DFT results

1. intermetallic TiZnGa2 [#51]: r2SCAN meta-GGA shear modulus 79 GPa, Young's modulus 193 GPa
2. ZrNbNiP (zirconium niobium nickel phosphide) [#11]: r2SCAN meta-GGA nearest neighbours (Ni–P) 2.24 Å, nearest neighbours (Nb–Ni) 2.58 Å, nearest neighbours (Zr–Ni) 2.68 Å
3. Eu2H2BrCl [#99]: r2SCAN shifted to the HSE06 gap calculated onset above band gap 0.07 eV, onset of direct absorption at 10 per μm 3.22 eV, direct absorption at 589 nm 0.00 per μm, efficiency of an ideal solar cell 0.5 μm thick by direct absorption 12.0 %
4. intermetallic Sc4CoRh2Pd [#166]: r2SCAN meta-GGA net magnetic moment 0.14 μB/atom
5. KInO2 [P63/mmc], +1% biaxial strain in the (11-20) plane: r2SCAN meta-GGA lowest optical phonon at the zone centre (negative if imaginary) 51.45 cm⁻¹, mean electronic relative permittivity 3.603, long-wavelength refractive index (mean over directions) 1.898
6. hexagonal C (0001) on orthorhombic FeP2 (010): r2SCAN+rVV10 shortest distance across 3.30 Å, interface dipole -1.18 eV
7. I41md NbAs(001) on Fddd TiSi2(001): r2SCAN+rVV10 shortest distance across 2.50 Å
8. CsNaTe [P4/nmm], Na vacancy, in the growth that favours it most: r2SCAN+rVV10 with HSE06 band edges (remark: further charges may be stable) formation energy with Fermi level at valence band top (charge 0) 1.02 eV, formation energy with Fermi level at valence band top (charge -1) 1.79 eV
9. Sr2SnF8 (strontium tin fluoride) [#12]: r2SCAN meta-GGA bulk modulus 60 GPa
10. ZnO (zinc oxide) [#87]: r2SCAN+SOC valence spin splitting 0.00 meV, valence spin splitting coefficient α 0.00 eV Å, conduction spin splitting 0.00 meV, conduction spin splitting coefficient α 0.00 eV Å
11. CrC6O6 [#62]: GGA-PBE calculated least direct gap 3.76 eV
12. ilmenite-type ZnTiO3 [#148]: r2SCAN meta-GGA energy above hull 9 meV/atom, cohesive energy 5.59 eV/atom, density 5.20 g/cm³; vs measured: density = 5.12 g/cm³ (298 K)
13. In2ThSnTe4 (indium thorium tin telluride) [#10]: r2SCAN+rVV10 electron density of states mass 2.5 m_e, effective density of conduction states at 300 K 9.8e+19 per cm³, distance to the next conduction band 0.16 eV, hole mass 0.24 m_e, hole density of states mass 0.39 m_e, effective density of valence states at 300 K 6.1e+18 per cm³
14. intermetallic Mg4Pd7Ga6 [#229]: r2SCAN meta-GGA net magnetic moment 0.00 μB/atom
15. K2PtC2 (potassium platinum carbide) [#164], p-type conduction: HSE06+SOC highest power factor over relaxation time (300 K) 69 ×10¹⁰ W/(m K² s), highest power factor over relaxation time (600 K) 100 ×10¹⁰ W/(m K² s), highest power factor over relaxation time (900 K) 120 ×10¹⁰ W/(m K² s)
16. CdTiTeO6 [#149]: HSE06 hybrid DFT formation energy -1.78 eV/atom
17. Cd3BeO4 (cadmium beryllium oxide) [#31]: r2SCAN meta-GGA electronic permittivity 4.94, ionic permittivity 5.50, refractive index 2.22, birefringence 0.007, reflectance below the gap 0.144, electronic polarisability 14.3 Å³ per formula unit
18. CsCl-type ThBi (1 0 0) surface, outermost layer a half layer of Th, subsurface Bi: r2SCAN+rVV10 moment within spheres of topmost atoms (Th) 0.38 μB
19. langasite-type Ba3Ga3NbSi2O14: r2SCAN shifted to the HSE06 gap refractive index at long wavelengths 1.81, electronic permittivity 3.26, refractive index at 589 nm 1.83, birefringence at long wavelengths 0.037, birefringence at 589 nm 0.042, Abbe number 42
20. intermetallic Cu2Ag2Sn [#83]: r2SCAN+rVV10 bulk modulus 116 GPa
21. eulytite-type Bi4Ge3O12: r2SCAN+rVV10 bulk modulus 64 GPa
22. C4H24Cl2N8NiO8Te4 [#2]: PBEsol+SOC largest spin moment on one atom 0.663 μB, largest orbital moment on one atom, in size 0.043 μB
23. I-4 ZnAl2Te4(100) on Fm-3m CrN(100): r2SCAN+rVV10 work of separation 0.33 J/m², shortest distance across 2.88 Å, interface dipole 0.74 eV
24. intermetallic WAl5 [#155]: HISS calculated band gap 0.00 eV
25. Ba2Mg2As3 (barium magnesium arsenide) [#12], p-type conduction: HSE06+SOC Seebeck coefficient at 300 K (doping 1e+18 per cm³) 509 μV/K, Seebeck coefficient at 300 K (doping 1e+19 per cm³) 313 μV/K, Seebeck coefficient at 300 K (doping 1e+20 per cm³) 130 μV/K, Seebeck coefficient at 300 K (doping 1e+21 per cm³) 0 μV/K
26. AgMg2AlS4 (silver magnesium aluminum sulfide) [#121], at 600 K: r2SCAN meta-GGA median free path (heat carriers) 6.2 nm, median speed (heat carriers) 2.3 km/s, median lifetime (heat carriers) 3.5 ps
27. HfTi2Te6 (hafnium titanium telluride) [#162]: r2SCAN+rVV10 bulk modulus 30 GPa
28. PdPt2Sb2 (palladium platinum antimonide) [#166]: r2SCAN meta-GGA bulk modulus 136 GPa
29. KGa(PO4)F [#33]: r2SCAN meta-GGA nearest neighbours (P–O) 1.53 Å, nearest neighbours (Ga–O) 1.88 Å, nearest neighbours (Ga–F) 1.94 Å, nearest neighbours (K–F) 2.63 Å
30. C8H16O4 [#79]: r2SCAN+rVV10 distance to the next valence band 0.07 eV
31. CsRuCl6 (cesium ruthenium chloride) [#166]: r2SCAN+rVV10 net magnetic moment 0.00 μB/atom
32. cubic PbS (111)/hexagonal CdS (0001)A heterojunction: r2SCAN+rVV10 with HSE06 band edges valence offset (film less substrate) 1.63 eV